Formula; Symmetry; Theory; Density [g/cm³]; Mean distance to the nearest neighbour [Å]; Lattice constant a [Å]; Lattice constant c [Å]; Mean distance from the Sn site to its 6 nearest neighbours [Å]
NbSn2S2Se4; P3m1; r2SCAN+D3(BJ); 5.501; 2.655; 3.603; 19.07; 2.711